Compound & Symmetry & System & Functional & Remark & Result \\
\hline
Ca6PtAg & Amm2 & - & r²SCAN & - & electronic density of states at the Fermi level N(E$_F$) 0.71 per eV per atom \\
Cd$_2$TiO$_4$ & Fd-3m & - & r2SCAN shifted to the HSE06 gap & - & optical absorption edge at 10 μm⁻¹ (direct transitions only) 5.16 eV; 589 nm absorption coefficient due to k-conserving transitions 0.00 per μm; ideal solar cell efficiency for a 0.5 μm thick absorber with direct absorption only 0.0 % \\
Pnma Ru4Si3(001) on I4/mmm Ba2SnO4(001) & - & - & r2SCAN+rVV10 & - & shortest distance across the interface 1.76 Å; dipole-induced potential shift at the interface 3.44 eV \\
CsRbSnF$_4$ & I4mm & - & r2SCAN+rVV10 & - & theoretical smallest same-k valence-to-conduction gap with SOC 4.07 eV \\
LiSO3F & C2/m & - & r2SCAN+rVV10 & - & formation energy relative to the convex hull 0.0 meV per atom; cohesive energy of the solid 4.31 eV/atom; density ρ 2.41 g/cc \\
K3USb3Se8 & R-3m & - & r2SCAN+rVV10 & - & spacing between the uppermost valence band and the next one of like spin 0.00 eV \\
Sm$_5$YN$_4$ & R-3m & - & r²SCAN & 4f moments left out; the magnetic order is undecided & largest atomic magnetic moment 0.25 μB; magnetisation μ$_{0M}$ 0.00 T; abs(P(E$_F$)) 0.00 %; energy of the lowest non-ferromagnetic order relative to the ferromagnetic state -3 meV per magnetic atom \\
TeAsCl & - & nanosheet & GGA-PBEsol & doubtful & conduction band minimum below the vacuum level 3.66 eV \\